BaSr2MgSi2O8 (P-3m1), holes / HSE06 + spin-orbit coupling / Seebeck coefficient at 300 K (doping 1e+18 per cm³) 734 μV/K / Seebeck coefficient at 300 K (doping 1e+19 per cm³) 536 μV/K / Seebeck coefficient at 300 K (doping 1e+20 per cm³) 340 μV/K / Seebeck coefficient at 300 K (doping 1e+21 per cm³) 164 μV/K
GeSbS (#52), n-type carriers / r2SCAN + spin-orbit coupling / Seebeck coefficient at 300 K (doping 1e+18 per cm³) -533 μV/K / Seebeck coefficient at 300 K (doping 1e+19 per cm³) -338 μV/K / Seebeck coefficient at 300 K (doping 1e+20 per cm³) -164 μV/K / Seebeck coefficient at 300 K (doping 1e+21 per cm³) -52 μV/K
BaSr5Te6 (#12), n-type carriers / HSE06 + spin-orbit coupling / Seebeck coefficient at 300 K (doping 1e+18 per cm³) -481 μV/K / Seebeck coefficient at 300 K (doping 1e+19 per cm³) -286 μV/K / Seebeck coefficient at 300 K (doping 1e+20 per cm³) -114 μV/K / Seebeck coefficient at 300 K (doping 1e+21 per cm³) -23 μV/K
chalcopyrite BeSiN2, hole transport / r2SCAN + spin-orbit coupling / Seebeck coefficient at 300 K (doping 1e+18 per cm³) 713 μV/K / Seebeck coefficient at 300 K (doping 1e+19 per cm³) 515 μV/K / Seebeck coefficient at 300 K (doping 1e+20 per cm³) 318 μV/K / Seebeck coefficient at 300 K (doping 1e+21 per cm³) 135 μV/K
Sc3GaO6 (#36), hole transport / r2SCAN + spin-orbit coupling / Seebeck coefficient at 300 K (doping 1e+18 per cm³) 585 μV/K / Seebeck coefficient at 300 K (doping 1e+19 per cm³) 388 μV/K / Seebeck coefficient at 300 K (doping 1e+20 per cm³) 201 μV/K / Seebeck coefficient at 300 K (doping 1e+21 per cm³) 78 μV/K
SnTe (#62), n-type carriers / HSE06 + spin-orbit coupling / Seebeck coefficient at 300 K (doping 1e+18 per cm³) -428 μV/K / Seebeck coefficient at 300 K (doping 1e+20 per cm³) -66 μV/K / Seebeck coefficient at 300 K (doping 1e+21 per cm³) -32 μV/K
SrSc2O4 (#63), n-type carriers / HSE06 + spin-orbit coupling / Seebeck coefficient at 300 K (doping 1e+18 per cm³) -464 μV/K / Seebeck coefficient at 300 K (doping 1e+19 per cm³) -269 μV/K / Seebeck coefficient at 300 K (doping 1e+20 per cm³) -103 μV/K / Seebeck coefficient at 300 K (doping 1e+21 per cm³) -27 μV/K
YAuO3 (#57), hole transport / r2SCAN + spin-orbit coupling / Seebeck coefficient at 300 K (doping 1e+18 per cm³) 711 μV/K / Seebeck coefficient at 300 K (doping 1e+19 per cm³) 513 μV/K / Seebeck coefficient at 300 K (doping 1e+20 per cm³) 318 μV/K / Seebeck coefficient at 300 K (doping 1e+21 per cm³) 138 μV/K
ZrOF2 (#29), hole transport / r2SCAN + spin-orbit coupling / Seebeck coefficient at 300 K (doping 1e+18 per cm³) 658 μV/K / Seebeck coefficient at 300 K (doping 1e+19 per cm³) 460 μV/K / Seebeck coefficient at 300 K (doping 1e+20 per cm³) 263 μV/K / Seebeck coefficient at 300 K (doping 1e+21 per cm³) 98 μV/K
PbSe3 (#11), hole transport / r2SCAN + spin-orbit coupling (remark: The undoped crystal's own electrons and holes change the coefficient by 10 μV/K or more up to 10¹⁸ per cm³ at 300 K, up to 10¹⁹ at 600 K and up to 10²⁰ at 900 K, and the second set's often at heavier doping and lower temperature too. Those values hang on the gap, and on giving electrons and holes the same relaxation time. r2SCAN usually makes a gap too narrow. HSE06 gives these bands a gap of 0.39 eV) / Seebeck coefficient at 300 K (doping 1e+18 per cm³) 509 μV/K / Seebeck coefficient at 300 K (doping 1e+19 per cm³) 335 μV/K / Seebeck coefficient at 300 K (doping 1e+20 per cm³) 158 μV/K / Seebeck coefficient at 300 K (doping 1e+21 per cm³) 43 μV/K
Sr(BH4)2 (#60), n-type carriers / r2SCAN + spin-orbit coupling / Seebeck coefficient at 300 K (doping 1e+18 per cm³) -568 μV/K / Seebeck coefficient at 300 K (doping 1e+19 per cm³) -371 μV/K / Seebeck coefficient at 300 K (doping 1e+20 per cm³) -188 μV/K / Seebeck coefficient at 300 K (doping 1e+21 per cm³) -68 μV/K
Sr2Zn(OH)6 (#14), hole transport / HSE06 + spin-orbit coupling / Seebeck coefficient at 300 K (doping 1e+18 per cm³) 692 μV/K / Seebeck coefficient at 300 K (doping 1e+19 per cm³) 494 μV/K / Seebeck coefficient at 300 K (doping 1e+20 per cm³) 298 μV/K / Seebeck coefficient at 300 K (doping 1e+21 per cm³) 118 μV/K
Ba2GaSnP (P21/m), electrons / HSE06 + spin-orbit coupling / Seebeck coefficient at 300 K (doping 1e+18 per cm³) -483 μV/K / Seebeck coefficient at 300 K (doping 1e+19 per cm³) -341 μV/K / Seebeck coefficient at 300 K (doping 1e+20 per cm³) -155 μV/K / Seebeck coefficient at 300 K (doping 1e+21 per cm³) -34 μV/K
Ba3TeS2 (#164), n-type carriers / HSE06 + spin-orbit coupling / Seebeck coefficient at 300 K (doping 1e+18 per cm³) -496 μV/K / Seebeck coefficient at 300 K (doping 1e+19 per cm³) -300 μV/K / Seebeck coefficient at 300 K (doping 1e+20 per cm³) -125 μV/K / Seebeck coefficient at 300 K (doping 1e+21 per cm³) -31 μV/K
K2Ni3S4 (#70), n-type carriers / r2SCAN + spin-orbit coupling (remark: The undoped crystal's own electrons and holes change the coefficient by 10 μV/K or more up to 10¹⁹ per cm³ at 900 K, and the second set's often at heavier doping and lower temperature too. Those values hang on the gap, and on giving electrons and holes the same relaxation time. r2SCAN usually makes a gap too narrow. HSE06 gives these bands a gap of 2.20 eV) / Seebeck coefficient at 300 K (doping 1e+18 per cm³) -679 μV/K / Seebeck coefficient at 300 K (doping 1e+19 per cm³) -481 μV/K / Seebeck coefficient at 300 K (doping 1e+20 per cm³) -286 μV/K / Seebeck coefficient at 300 K (doping 1e+21 per cm³) -102 μV/K
Ag3PS4 (#218), hole transport / r2SCAN + spin-orbit coupling (remark: The undoped crystal's own electrons and holes change the coefficient by 10 μV/K or more up to 10¹⁸ per cm³ at 900 K, and the second set's often at heavier doping and lower temperature too. Those values hang on the gap, and on giving electrons and holes the same relaxation time. r2SCAN usually makes a gap too narrow. HSE06 gives these bands a gap of 1.86 eV) / Seebeck coefficient at 300 K (doping 1e+18 per cm³) 628 μV/K / Seebeck coefficient at 300 K (doping 1e+19 per cm³) 430 μV/K / Seebeck coefficient at 300 K (doping 1e+20 per cm³) 238 μV/K / Seebeck coefficient at 300 K (doping 1e+21 per cm³) 85 μV/K
layered double perovskite Cs4CdSb2Cl12, n-type carriers / r2SCAN + spin-orbit coupling / Seebeck coefficient at 300 K (doping 1e+18 per cm³) -510 μV/K / Seebeck coefficient at 300 K (doping 1e+19 per cm³) -314 μV/K / Seebeck coefficient at 300 K (doping 1e+20 per cm³) -136 μV/K / Seebeck coefficient at 300 K (doping 1e+21 per cm³) -16 μV/K
Sr2GaSbO6 (Fm-3m), electrons / HSE06 + spin-orbit coupling / Seebeck coefficient at 300 K (doping 1e+18 per cm³) -309 μV/K / Seebeck coefficient at 300 K (doping 1e+19 per cm³) -132 μV/K / Seebeck coefficient at 300 K (doping 1e+20 per cm³) -34 μV/K
SbSiSe3 (#148), hole transport / HSE06 + spin-orbit coupling / Seebeck coefficient at 300 K (doping 1e+18 per cm³) 464 μV/K / Seebeck coefficient at 300 K (doping 1e+19 per cm³) 269 μV/K / Seebeck coefficient at 300 K (doping 1e+20 per cm³) 104 μV/K / Seebeck coefficient at 300 K (doping 1e+21 per cm³) 31 μV/K
ZrSi2O6 (C2/c), holes / HSE06 + spin-orbit coupling / Seebeck coefficient at 300 K (doping 1e+18 per cm³) 722 μV/K / Seebeck coefficient at 300 K (doping 1e+19 per cm³) 523 μV/K / Seebeck coefficient at 300 K (doping 1e+20 per cm³) 326 μV/K / Seebeck coefficient at 300 K (doping 1e+21 per cm³) 145 μV/K
NaHgCl3 (#62), n-type carriers / HSE06 + spin-orbit coupling / Seebeck coefficient at 300 K (doping 1e+18 per cm³) -415 μV/K / Seebeck coefficient at 300 K (doping 1e+19 per cm³) -224 μV/K / Seebeck coefficient at 300 K (doping 1e+20 per cm³) -76 μV/K
CaLaAl3O7 (P21), holes / HSE06 + spin-orbit coupling (remark: The holes are so heavy that they may hop rather than move in bands, which the calculation assumes) / Seebeck coefficient at 300 K (doping 1e+18 per cm³) 713 μV/K / Seebeck coefficient at 300 K (doping 1e+19 per cm³) 515 μV/K / Seebeck coefficient at 300 K (doping 1e+20 per cm³) 318 μV/K / Seebeck coefficient at 300 K (doping 1e+21 per cm³) 136 μV/K
Li3VO4·6H2O (#146), hole transport / r2SCAN + spin-orbit coupling (remark: The holes are so heavy that they may hop rather than move in bands, which the calculation assumes) / Seebeck coefficient at 300 K (doping 1e+18 per cm³) 841 μV/K / Seebeck coefficient at 300 K (doping 1e+19 per cm³) 642 μV/K / Seebeck coefficient at 300 K (doping 1e+20 per cm³) 444 μV/K / Seebeck coefficient at 300 K (doping 1e+21 per cm³) 245 μV/K
Sr5Sn3 (I4/mcm), holes / r2SCAN + spin-orbit coupling (remark: The undoped crystal's own electrons and holes change the coefficient by 10 μV/K or more up to 10²¹ per cm³ at 300 K, up to 10²¹ at 600 K and up to 10²¹ at 900 K, and the second set's often at heavier doping and lower temperature too. Those values, of which some even have their sign reversed, hang on the overlap, and on giving electrons and holes the same relaxation time. r2SCAN can close a real gap. HSE06 gives these bands no gap) / Seebeck coefficient at 300 K (doping 1e+18 per cm³) -9 μV/K / Seebeck coefficient at 300 K (doping 1e+20 per cm³) 23 μV/K / Seebeck coefficient at 300 K (doping 1e+21 per cm³) 50 μV/K